Computed values

orthorhombic holmium orthoaluminate / DFT-r2SCAN / rms displacement at 298 K (Ho, a): 0.059 Å / rms displacement at 298 K (Ho, b): 0.058 Å / rms displacement at 298 K (Ho, c): 0.060 Å / rms displacement at 298 K (Al, a): 0.057 Å / rms displacement at 298 K (Al, b): 0.054 Å / rms displacement at 298 K (Al, c): 0.056 Å
ZnAuNi2 (space group #139) / DFT-PBEsol / energy of formation: -0.11 eV per atom
Al6GaP4As3 (space group #160), neutral H at an interstitial site (H_i), simulation box of 42 atoms / DFT-HSE06 (remark: doubtful) / theoretical widest gap near the Fermi level: 1.156 eV / net spin moment of the cell: 0.500 μB / largest spin moment on one atom: 0.046 μB
MnMg2Te3 (space group #9) / r2SCAN+rVV10 / hole mass (at 5° from a): 1.3 m_e / hole mass (along b): 1.4 m_e / hole mass (at 5° from the normal to the ab plane): 4.7 m_e
Y3Sb2Te (space group #71) / r2SCAN+rVV10 / states at Fermi level with spin-orbit coupling: 0.30 per eV per atom
bismoclite (bismuth(III) oxychloride) / BLYP (remark: it relaxed far from the starting structure) / lattice constant a: 3.953 Å / lattice constant c: 12.603 Å [expt.: a = 3.887, c = 7.354 Å (bismoclite)]
PaLa2NaO6 (space group #146) / DFT-r2SCAN / volume: 16.4 Å³ per atom
NiBi2O6 (space group #136), at 300 kelvin / r2SCAN+U / frequency below which heat is carried (50%): 63 cm-1 / frequency below which heat is carried (90%): 155 cm-1
magnesium tetraphosphide (space group #14), P vacancy (V_P), Wyck. 4e, frac. coords [0.4, 0.61, 0.1] / DFT-HSE06 / transition level above valence band (+1/0): 0.68 eV / transition level below conduction band (+1/0): 0.53 eV / transition level above valence band (0/-1): 0.80 eV / transition level below conduction band (0/-1): 0.41 eV
Na2AlSi3O9H (space group #2), at 300 kelvin / DFT-r2SCAN / lattice thermal conductivity within one 100 nm grain (a): 2.1 W/(m K) / lattice thermal conductivity within one 100 nm grain (b): 2.0 W/(m K) / lattice thermal conductivity within one 100 nm grain (c): 1.8 W/(m K)
Re2MgBa3N6 (space group #164) / DFT-r2SCAN / electron density of states mass: 1.4 m_e / effective density of conduction states at 300 K: 4.3e+19 per cm³ / distance to the next conduction band: 0.00 eV / hole mass: 1.5 m_e / hole density of states mass: 2.7 m_e / effective density of valence states at 300 K: 1.1e+20 per cm³
PtTe2(0001)/cubic GeTe(111) interface / r2SCAN+rVV10 / shortest distance across: 3.05 Å / interface dipole: 0.0906 eV
ScNaCl4 (space group #15) / r2SCAN+rVV10 / energy of formation: -2.37 eV per atom
Ta2BaP2 (space group #139) / PET-OMat-S (machine-learned potential) / lowest optical phonon at the zone centre (negative if imaginary): 79.45 cm⁻¹
Co4Ti3Sc (space group #123) / DFT-r2SCAN / site moments (Sc): -0.24 μB / site moments (Co): 1.37 μB
Os3WSc2 (space group #164) / DFT-r2SCAN / volume: 15.8 Å³ per atom
NbPCl10 (space group #2) / r2SCAN+rVV10 / nearest neighbours (P–Cl): 1.94 Å / nearest neighbours (Nb–Cl): 2.35 Å
ThAg2Ba2Se5 (space group #12) / r2SCAN+rVV10 / rms displacement at 298 K (Ag, a): 0.136 Å / rms displacement at 298 K (Ag, b): 0.138 Å / rms displacement at 298 K (Ag, c): 0.130 Å / rms displacement at 298 K (Ba, a): 0.122 Å / rms displacement at 298 K (Ba, b): 0.103 Å / rms displacement at 298 K (Ba, c): 0.150 Å
Zn4Au2Pt (space group #65) / DFT-r2SCAN / colour CIELAB (L*): 88 / colour CIELAB (a*): -4 / colour CIELAB (b*): 16 / colour CIELAB (C*): 16
InGa4P2As3 (space group R3m) / AM05 (remark: doubtful: it includes the strain energy of another functional's geometry) / energy of formation: -0.31 eV per atom
SnCoS (space group #14), at 600 kelvin / DFT-r2SCAN / lattice thermal conductivity (a): 6.0 W/(m K) / lattice thermal conductivity (b): 5.6 W/(m K) / lattice thermal conductivity (c): 6.2 W/(m K)
OsTlBr6 (space group R-3m), on the lattice of OsTlCl6 / DFT-PBEsol / largest spin moment on one atom: 1.357 μB
Sn4S6TeSe (space group P1) / rVV10 / highest zone-centre vibration of the computed cell: 292.5 cm⁻¹
SnMnAgTe3 (space group #11) / r2SCAN+rVV10 / states at the Fermi level per eV per atom of its element (Ag 4d): 0.041 / states at the Fermi level per eV per atom of its element (Mn 3d): 0.15 / states at the Fermi level per eV per atom of its element (Sn 5s): 0.11 / states at the Fermi level per eV per atom of its element (Sn 5p): 0.075 / states at the Fermi level per eV per atom of its element (Te 5s): 0.008 / states at the Fermi level per eV per atom of its element (Te 5p): 0.34